DFT results

formula, symmetry, method, remark, magnetic moment [μB per formula unit]
Co4Pd8NiPt3, "R3m, rhombohedral", r2SCAN, another spin order may be lower, 12.46